Computed values

formula & method & remark & result \\
\hline
melt-quenched amorphous (HfO2)0.804(TiO2)0.138(Al2O3)0.058 & r²SCAN+rVV10 & a learned potential made the glass & harmonic heat capacity (100 K) 0.124 J/(g K); harmonic heat capacity (150 K) 0.189 J/(g K); harmonic heat capacity (200 K) 0.241 J/(g K); harmonic heat capacity (250 K) 0.280 J/(g K); harmonic heat capacity (300 K) 0.310 J/(g K); harmonic heat capacity (400 K) 0.347 J/(g K) \\
melt-quenched amorphous Si55H37N8 (mass density 1.890 g cm⁻³) & r²SCAN+rVV10 & a learned potential made the glass & harmonic heat capacity (500 K) 1.11 J/(g K); harmonic heat capacity (600 K) 1.17 J/(g K) \\
amorphous Hf50Ba24Si18La8 oxynitride with 42% N & r²SCAN+rVV10 & a learned potential made the glass & harmonic heat capacity (500 K) 0.335 J/(g K); harmonic heat capacity (600 K) 0.347 J/(g K) \\
melt-quenched amorphous Si5Se95 (at.%) & r²SCAN+rVV10 & a learned potential made the glass & harmonic heat capacity (100 K) 0.230 J/(g K); harmonic heat capacity (150 K) 0.270 J/(g K); harmonic heat capacity (200 K) 0.290 J/(g K); harmonic heat capacity (250 K) 0.302 J/(g K); harmonic heat capacity (300 K) 0.309 J/(g K); harmonic heat capacity (400 K) 0.316 J/(g K) \\
amorphous Si67H33 at 2.074 g/cm³ & r²SCAN+rVV10 & a learned potential made the glass & harmonic heat capacity (100 K) 0.320 J/(g K); harmonic heat capacity (150 K) 0.496 J/(g K); harmonic heat capacity (200 K) 0.645 J/(g K); harmonic heat capacity (250 K) 0.761 J/(g K); harmonic heat capacity (300 K) 0.847 J/(g K); harmonic heat capacity (400 K) 0.961 J/(g K) \\
a-Fe80Si7B8P5 (at.%) & r²SCAN & a learned potential made the glass & harmonic heat capacity (100 K) 0.239 J/(g K); harmonic heat capacity (150 K) 0.338 J/(g K); harmonic heat capacity (200 K) 0.394 J/(g K); harmonic heat capacity (250 K) 0.427 J/(g K); harmonic heat capacity (300 K) 0.448 J/(g K); harmonic heat capacity (400 K) 0.471 J/(g K) \\
melt-quenched amorphous (Ta2O5)0.667(TiO2)0.333 & r²SCAN+rVV10 & a learned potential made the glass & harmonic heat capacity (500 K) 0.386 J/(g K); harmonic heat capacity (600 K) 0.400 J/(g K) \\
melt-quenched amorphous Cu56B22P22 (at.%) & r²SCAN & a learned potential made the glass & harmonic heat capacity (100 K) 0.274 J/(g K); harmonic heat capacity (150 K) 0.359 J/(g K); harmonic heat capacity (200 K) 0.413 J/(g K); harmonic heat capacity (250 K) 0.448 J/(g K); harmonic heat capacity (300 K) 0.472 J/(g K); harmonic heat capacity (400 K) 0.502 J/(g K) \\
amorphous Zr41Si33Hf26 oxide & r²SCAN+rVV10 & a learned potential made the glass & harmonic heat capacity (500 K) 0.513 J/(g K); harmonic heat capacity (600 K) 0.535 J/(g K) \\
melt-quenched amorphous (SiO2)0.59(B2O3)0.156(CaO)0.254 & r²SCAN+rVV10 & a learned potential made the glass & harmonic heat capacity (100 K) 0.299 J/(g K); harmonic heat capacity (150 K) 0.452 J/(g K); harmonic heat capacity (200 K) 0.576 J/(g K); harmonic heat capacity (250 K) 0.679 J/(g K); harmonic heat capacity (300 K) 0.765 J/(g K); harmonic heat capacity (400 K) 0.897 J/(g K) \\
melt-quenched amorphous ZrO2–TiO2 (66 mol% ZrO2, 34 mol% TiO2) & r²SCAN+rVV10 & a learned potential made the glass & harmonic heat capacity (100 K) 0.190 J/(g K); harmonic heat capacity (150 K) 0.306 J/(g K); harmonic heat capacity (200 K) 0.398 J/(g K); harmonic heat capacity (250 K) 0.465 J/(g K); harmonic heat capacity (300 K) 0.515 J/(g K); harmonic heat capacity (400 K) 0.577 J/(g K) \\
melt-quenched amorphous N55Si45 (mass density 3.016 g cm⁻³) & r²SCAN+rVV10 & a learned potential made the glass & harmonic heat capacity (100 K) 0.157 J/(g K); harmonic heat capacity (150 K) 0.311 J/(g K); harmonic heat capacity (200 K) 0.457 J/(g K); harmonic heat capacity (250 K) 0.585 J/(g K); harmonic heat capacity (300 K) 0.693 J/(g K); harmonic heat capacity (400 K) 0.853 J/(g K) \\